Calculated properties

When HfCoB3 (space group Cmcm) is calculated with DFT (r2SCAN), the energy above hull is 94 meV/atom, the cohesive energy is 6.59 eV/atom, the states at Fermi level is 0.14 per eV per atom, the unenhanced Sommerfeld coefficient is 1.65 mJ/(mol K²), the density is 9.87 g/cm³ and the formation energy with spin-orbit coupling is -0.663 eV/atom.
When monoclinic C3In3Nb2Zr4 (space group C2/c, monoclinic) is calculated with DFT (r2SCAN), the energy above hull is 0.0 meV/atom, the cohesive energy is 6.21 eV/atom, the states at Fermi level is 0.41 per eV per atom, the unenhanced Sommerfeld coefficient is 11.6 mJ/(mol K²) and the density is 7.40 g/cm³.
We ran DFT (r2SCAN) on orthorhombic Ca2GeZn3 (space group Pmc21, orthorhombic) and found that its energy above hull is 15 meV/atom, its cohesive energy is 2.53 eV/atom, its states at Fermi level is 0.32 per eV per atom, its unenhanced Sommerfeld coefficient is 4.50 mJ/(mol K²) and its density is 4.72 g/cm³.
When monoclinic As2Rh2Sr (space group P21/c, monoclinic) is calculated with DFT (r2SCAN), the energy above hull is 0.0 meV/atom, the cohesive energy is 4.58 eV/atom, the states at Fermi level is 0.32 per eV per atom, the unenhanced Sommerfeld coefficient is 3.75 mJ/(mol K²) and the density is 7.29 g/cm³.
We ran r2SCAN+U on orthorhombic F11NpPu2 (space group Ibam, orthorhombic) and found that its energy above hull is 49 meV/atom, its states at Fermi level is 0.43 per eV per atom, its unenhanced Sommerfeld coefficient is 14.3 mJ/(mol K²), its density is 6.36 g/cm³ and its states at Fermi level with spin-orbit coupling is 0.48 per eV per atom.
When YbB4 (space group P4/mbm) is calculated with DFT (r2SCAN), the energy above hull is 0.0 meV/atom, the cohesive energy is 5.94 eV/atom, the states at Fermi level is 0.47 per eV per atom, the unenhanced Sommerfeld coefficient is 5.50 mJ/(mol K²), the density is 7.15 g/cm³ and the formation energy with spin-orbit coupling is -0.598 eV/atom. In experiments on it, the density is 7.22 g/cm³ (X-ray lattice parameters).
When orthorhombic Rh5TiV2 (space group Pbam, orthorhombic) is calculated with DFT (r2SCAN), the energy above hull is 60 meV/atom, the cohesive energy is 5.67 eV/atom, the states at Fermi level is 0.89 per eV per atom, the unenhanced Sommerfeld coefficient is 16.80 mJ/(mol K²) and the density is 9.90 g/cm³.
When cubic Al7Ni16Zr6 (space group Fm-3m, cubic) is calculated with DFT (r2SCAN), the energy above hull is 0.0 meV/atom, the cohesive energy is 5.23 eV/atom, the states at Fermi level is 0.71 per eV per atom, the unenhanced Sommerfeld coefficient is 48.1 mJ/(mol K²) and the density is 7.11 g/cm³.
When tetragonal FeRh9Sc2 (space group P4/mmm, tetragonal) is calculated with DFT (r2SCAN), the energy above hull is 25 meV/atom, the cohesive energy is 5.60 eV/atom, the states at Fermi level is 0.84 per eV per atom, the unenhanced Sommerfeld coefficient is 23.6 mJ/(mol K²) and the density is 10.33 g/cm³.
When rhombohedral GaRh2Sc4Zn (space group R-3m, rhombohedral) is calculated with DFT (r2SCAN), the energy above hull is 53 meV/atom, the cohesive energy is 4.68 eV/atom, the states at Fermi level is 0.46 per eV per atom, the unenhanced Sommerfeld coefficient is 8.64 mJ/(mol K²) and the density is 6.16 g/cm³.
When orthorhombic BiPPd6Sr2 (space group Pmmn, orthorhombic) is calculated with DFT (r2SCAN), the energy above hull is 37 meV/atom, the cohesive energy is 4.06 eV/atom, the states at Fermi level is 0.27 per eV per atom, the unenhanced Sommerfeld coefficient is 6.3 mJ/(mol K²), the density is 8.19 g/cm³ and the formation energy with spin-orbit coupling is -0.664 eV/atom.
We ran DFT (r2SCAN) on Rh2Pd4Pt5 (space group C2/m) and found that its energy above hull is 20 meV/atom, its cohesive energy is 5.08 eV/atom, its states at Fermi level is 1.13 per eV per atom, its unenhanced Sommerfeld coefficient is 29.3 mJ/(mol K²), its density is 16.22 g/cm³ and its formation energy with spin-orbit coupling is -0.017 eV/atom.